Simulation summary

GaNi7B2 [I4/mmm] by DFT-r2SCAN → average Bader charge of Ni 0.01 e, average Bader charge of Ga 0.46 e, average Bader charge of B -0.26 e
CaCs2I3Br [Immm] by r²SCAN shifted to the HSE06 gap with spin–orbit coupling → static refractive index n(0) 1.77, high-frequency dielectric constant ε∞ 3.12, n at 589 nm 1.81, long-wavelength birefringence 0.026, Δn(589 nm) 0.030, constringence 27